Computed values

ZrMoO₄ (P2/c) by r2SCAN -> magnetization M 0.33 μ_B/atom
ZnRhF₆ (R-3) by r2SCAN -> magnetization M 0.12 μ_B/atom
Ti₂NbCu₆Al₃ (P4/mmm), (001) biaxial strain, ε = -1% by r2SCAN (remark: doubtful) -> magnetization M 0.15 μ_B/atom
LaOs₄Sb₁₂ (Im-3) by HSE06+D3 -> magnetization M 0.04 μ_B/atom
Ni₅V₂O₈(OH)₄ (C2/m) by r2SCAN+U -> magnetization M 0.26 μ_B/atom
BaMnPF (100) surface (P4/nmm), thickness t = 5.9 Å by LDA -> magnetization M 0.56 μ_B/atom
Zn2GaSbN4 (Pna21) by r2SCAN+rVV10 -> magnetization M 0.00 μ_B/atom
Ca2Fe9O13 (C2/m) by r2SCAN+U -> magnetization M 0.00 μ_B/atom
Ba₂PtNiSb₂ (P-6m2) by HSE06 -> magnetization M 0.06 μ_B/atom
MgMnGa₂ (P4/mmm) by r2SCAN -> magnetization M 0.00 μ_B/atom
Sc₄GeSe₃ (Pm-3m) by r2SCAN -> magnetization M 0.00 μ_B/atom
BaAg3Cd2 (Cmmm) by r2SCAN -> magnetization M 0.00 μ_B/atom
Rh₄Co₅Ni (P-6m2), uniaxial [11-20] strain of +3%, laterally clamped by PBEsol -> magnetization M 1.03 μ_B/atom
Pd₂₉Se₄ (P-42m) by r2SCAN+rVV10 (remark: the magnetic order is undecided) -> magnetization M 0.22 μ_B/atom
LiAg2NpCl8 (P2/m) by r2SCAN+rVV10 -> magnetization M 0.17 μ_B/atom
Hf₂TcIn (Fm-3m) by r2SCAN+rVV10 -> magnetization M 0.00 μ_B/atom
CuCo2O4 (I41/amd) by r2SCAN+U -> magnetization M 0.00 μ_B/atom
ScHf5 (P-62m) by r2SCAN -> magnetization M 0.00 μ_B/atom
SrIr (Cmcm) by r2SCAN+rVV10 -> magnetization M 0.00 μ_B/atom
HfTi₃N (Pm-3m) by r2SCAN -> magnetization M 0.00 μ_B/atom
NbCrSi (P-62m) by r2SCAN -> magnetization M 0.73 μ_B/atom
Ca₂TiRuO₆ (P2₁/c) by r2SCAN -> magnetization M 0.20 μ_B/atom
NdAlSi₂ (P-3m1) by PBEsol -> magnetization M 0.85 μ_B/atom
BaSrPb₆ (P3m1) by r2SCAN -> magnetization M 0.00 μ_B/atom
Ba₄S (Pm-3m) by r2SCAN+rVV10 -> magnetization M 0.00 μ_B/atom
Sr₂LaPd (Cmcm) by r2SCAN -> magnetization M 0.15 μ_B/atom
Fe₁₁Si (Cmmm) by r2SCAN -> magnetization M 2.33 μ_B/atom
Sc₁₂Co₆Bi (Im-3) by r2SCAN -> magnetization M 0.00 μ_B/atom
Ce2TaC2 (Immm) by r2SCAN (remark: the magnetic order is undecided) -> magnetization M 0.20 μ_B/atom
MnCu3Zn4 (P4/mmm), -1.5% biaxial strain in the (100) plane by PBEsol -> magnetization M 0.33 μ_B/atom
Ti₃InAl₄N₈ (P3m1) by r2SCAN -> magnetization M 0.19 μ_B/atom
CsGdCdSe₃ (Cmcm) by PBEsol (remark: in its own antiferromagnetic order) -> magnetization M 0.00 μ_B/atom